Calculated properties

CdVO<sub>3</sub>Cl (Pnma)
functional: HSE06 hybrid DFT
volume of the unit cell (Z = 4): 403.7 Å³

GaBP2 (P-4m2)
functional: DFT (PBE)
volume of the unit cell: 63.61 Å³
number of atoms in the cell: 4
volume per atom: 15.90 Å³